Computed values

| Formula | Space group | Theory | Result |
|---|---|---|---|
| C3H20N4S10 | Fmm2 | r²SCAN+D3(BJ) | cell volume 2004 Å³; number of atoms in the cell 148 |
| Ir2 Ni1 | P-3m1, No. 164 | DFT (PBE) | cell volume V 40.42 Å³; number of atoms in the cell 3 |
| I3 La1 | P6_3/m, No. 176 | DFT (PBEsol) | cell volume 303.9 Å³; number of atoms in the cell 8; volume per atom 37.98 Å³ |
| Mg2 Pt5 Si3 | Cmc2_1, No. 36 | r²SCAN+rVV10 | cell volume V (Z = 4) 604.0 Å³ |
| Bi4 Cs1 K1 Mg4 Na2 | I4mm, No. 107 | DFT (PBEsol) | cell volume 798.5 Å³; number of atoms in the cell 24; volume per atom 33.27 Å³ |
| Cu3AuN | Pm-3m | TM | unit cell volume (5 atoms) 59.07 Å³ |
| Sc2OsGa | P4/mmm | r2SCAN meta-GGA | volume of the conventional unit cell (4 atoms) 70.28 Å³; volume per atom 17.57 Å³ |
| ordered Mg0.75Zn0.25O | Cmmm, No. 65 | r2SCAN meta-GGA | conventional cell volume 149.9 Å³; number of atoms in the cell 16 |
| Al1 Fe2 Y2 | Immm, No. 71 | r2SCAN meta-GGA | unit cell volume (10 atoms) 200.4 Å³ |
| Al8 Hf1 Nb4 Zr1 | P4/mmm, No. 123 | SevenNet-0 (machine-learned potential) | unit-cell volume 250.2 Å³; number of formula units Z 1 |
| Al1 C2 Co4 Fe2 Ga1 | I4/mmm, No. 139 | r²SCAN+rVV10 | volume of the conventional unit cell (20 atoms) 209.6 Å³; volume per atom 10.48 Å³ |
| CoP | Pnma | DFT (PBEsol) | unit-cell volume (Z = 4) 88.44 Å³ |
| Ba1 Cd1 F1 P1 | P4/nmm, No. 129 | r2SCAN meta-GGA | conventional cell volume (Z = 2) 180.1 Å³; volume per atom 22.51 Å³ |
| Cd4 Po2 S1 Se1 | C2, No. 5 | HSE06 hybrid DFT | cell volume 517.5 Å³; number of formula units Z 2 |
| La3CuGeSe7 | P63 | r²SCAN+D3 | volume of the unit cell 610.6 Å³; number of atoms in the cell 24 |
| ST12 Si | - | Tersoff (force field) | volume of the unit cell 229.6 Å³; number of atoms in the cell 12; volume per atom 19.13 Å³ |
| cubic PdSe2 | - | DFT (PBE) | cell volume (Z = 4) 246.2 Å³ |
| YMg4Al2 | Cmmm | r2SCAN meta-GGA | unit-cell volume (14 atoms) 314.7 Å³ |
| I2 Sr2 Te1 | P-3m1, No. 164 | PBEsol+D3(BJ) | unit cell volume (5 atoms) 193.2 Å³ |
| Ba2 Ge1 Si2 Zn1 | Fmmm, No. 69 | r2SCAN meta-GGA | volume of the conventional unit cell (48 atoms) 1262 Å³ |
| Cu3 Ir1 | Pnma, No. 62 | r2SCAN meta-GGA | volume of the conventional unit cell 197.6 Å³; number of formula units Z 4 |
| B6NAs5 | Pmm2 | r2SCAN meta-GGA | volume of the conventional unit cell 148.0 Å³; number of formula units Z 1; volume per atom 12.33 Å³ |
| Ba1 Ga2 In2 Mg4 Sr1 | Amm2, No. 38 | HSE06 hybrid DFT | unit-cell volume 544.3 Å³; number of formula units Z 2 |
| BeCdSn2P4 | I-4 | HSE06 hybrid DFT | volume of the conventional unit cell (16 atoms) 358.9 Å³ |